1. monoclinic germanium arsenide, hole transport: r2SCAN+SOC (remark: The undoped crystal's own electrons and holes change the coefficient by 10 μV/K or more up to 10¹⁹ per cm³ at 900 K, and the second set's often at heavier doping and lower temperature too. Those values hang on the gap, and on giving electrons and holes the same relaxation time. r2SCAN usually makes a gap too narrow. HSE06 gives these bands a gap of 0.93 eV) thermopower at 900 K for a doping level of 1e+18 cm⁻³ 109 μV K⁻¹, thermopower at 900 K for a doping level of 1e+19 cm⁻³ 376 μV K⁻¹, thermopower at 900 K for a doping level of 1e+20 cm⁻³ 205 μV K⁻¹, thermopower at 900 K for a doping level of 1e+21 cm⁻³ 60 μV K⁻¹
2. Y3Ga5TiO14 in P321, electrons: HSE06+SOC thermopower at 900 K for a doping level of 1e+18 cm⁻³ -738 μV K⁻¹, thermopower at 900 K for a doping level of 1e+19 cm⁻³ -540 μV K⁻¹, thermopower at 900 K for a doping level of 1e+20 cm⁻³ -341 μV K⁻¹, thermopower at 900 K for a doping level of 1e+21 cm⁻³ -140 μV K⁻¹